DFT results

1. bixbyite Dy2O3(110) on cubic C(100): r²SCAN+rVV10 work of separation 1.84 J/m², shortest distance across 1.41 Å, interface dipole -3.16 eV
2. Zn(N3)2 (C2, #5): r²SCAN isochoric specific heat at 298 K 0.772 J/(g K)
3. amorphous Al21.7Si14.6Hf5.4O29.1N29.1: r²SCAN+rVV10 (remark: a learned potential made the glass; this method failed its lab check; its conductivities tend to be low) Allen-Feldman thermal conductivity (100 K) 0.407 W/(m K), Allen-Feldman thermal conductivity (150 K) 0.652 W/(m K), Allen-Feldman thermal conductivity (200 K) 0.844 W/(m K), Allen-Feldman thermal conductivity (250 K) 0.988 W/(m K), Allen-Feldman thermal conductivity (400 K) 1.24 W/(m K), Allen-Feldman thermal conductivity (500 K) 1.32 W/(m K)
4. MnCo4Ge6 (P-3m1, #164): r²SCAN largest atomic moment 3.95 μB, magnetisation 0.00 T, size of the spin polarisation at Fermi level 0.00 %, lead of parallel spins over the best other order -29 meV per magnetic atom
5. BaNp2S4 (Cmcm, #63): r²SCAN+rVV10 nearest neighbours (Np–S) 2.72 Å, nearest neighbours (Ba–S) 3.07 Å
6. Ca5PtAu2 (Pbam): r²SCAN absorption of a small sphere in water (400 to 700 nm) 48 μm²/μm³, absorption of a small sphere in water (700 to 1350 nm) 5.7 μm²/μm³
7. YGaSn (I41md, #109): r²SCAN unscreened plasma energy of free electrons 4.17 eV, least unscreened plasma energy over polarisations 3.89 eV, lowest plasmon 13.53 eV, plasmonic quality −ε1/ε2 at 633 nm 0.21, sunlight absorbed by an opaque piece 42 %, daylight through a 10 nm film 30 %
8. CuAu(101) on SiC(110) (zinc blende structure): r²SCAN+rVV10 with HSE06 band edges electron barrier 0.68 eV